Calculated properties

crystal & space group & theory & volume of the unit cell [Å³] & number of atoms in the cell \\
\hline
WMo2S6 & #8 & GFN1-xTB (tight binding) & 311.7 & 18 \\